r²SCAN with HSE06 band edges run on a-ZrO₂ with a Ca₃Ir overlayer (remark: a learned potential made the glass; doubtful) finished: hole barrier = 4.33 eV
r²SCAN+rVV10 with HSE06 band edges run on monolayer PbI₂ supported on Ti(101̄0) (remark: the sheet didn't stay whole; this method failed a lab check: a barrier's change between two contacts, against spectra) finished: hole barrier = 1.89 eV
r²SCAN with HSE06 band edges run on a-Al₂O₃ with a largely disordered Al₃Au overlayer, with 2 interfacial O atoms per nm² (remark: a learned potential made the glass; doubtful) finished: hole barrier = 4.872 eV
r²SCAN with HSE06 band edges run on Zr₂Co/α-Ga₂O₃(0001) (remark: this method failed its lab check) finished: hole barrier = 4.39 eV
r²SCAN with HSE06 band edges run on a-Al₂O₃ with a largely disordered AlPt overlayer (remark: a learned potential made the glass; doubtful) finished: hole barrier = 4.274 eV
r²SCAN+rVV10 with HSE06 band edges run on orthorhombic FeB(110)/cubic PbS(100) Schottky contact (remark: this method failed a lab check: a barrier's change between two metals on one substrate) finished: hole barrier = 0.36 eV
r²SCAN with hybrid band edges run on amorphous Zr0.6Zn0.4O1.6 on GaN (remark: a learned potential made the glass) finished: hole barrier = 0.872 eV
r²SCAN with HSE06 band edges run on a-ZrO₂ with a NbPt overlayer (remark: a learned potential made the glass; doubtful) finished: hole barrier = 3.77 eV
r²SCAN with HSE06 band edges run on largely disordered CuTi on amorphous HfO2 (remark: a learned potential made the glass; doubtful) finished: hole barrier = 4.205 eV
r²SCAN+rVV10 with HSE06 band edges run on hexagonal SrAg₅(101̄0)/orthorhombic SnS(100) Schottky contact (remark: this method failed a lab check: a barrier's change between two metals on one substrate) finished: hole barrier = 1.07 eV
r²SCAN with HSE06 band edges run on a-ZrO₂ with a Ca₃W overlayer (remark: a learned potential made the glass; doubtful) finished: hole barrier = 4.382 eV
r²SCAN with hybrid band edges run on a-Ga₀.₈Tm₀.₂O₁.₅ on top of GaN (remark: a learned potential made the glass; 4f levels left out) finished: hole barrier = 1.08 eV
r²SCAN with HSE06 band edges run on Ti3Pt on amorphous HfO2 (remark: a learned potential made the glass; doubtful) finished: hole barrier = 4.232 eV
r²SCAN with HSE06 band edges run on AuCr on amorphous SiO2 (remark: a learned potential made the glass; doubtful) finished: hole barrier = 4.911 eV
r²SCAN with HSE06 band edges run on a-HfO₂ with a largely disordered CrZr overlayer, with 4.5 interfacial O atoms per nm² (remark: a learned potential made the glass; doubtful) finished: hole barrier = 4.382 eV
r²SCAN+rVV10 with HSE06 band edges run on WC-type ZrTe(101̄0)/orthorhombic Bi₂SiO₅(100) Schottky contact (remark: this method failed a lab check: a barrier's change between two metals on one substrate) finished: hole barrier = 2.86 eV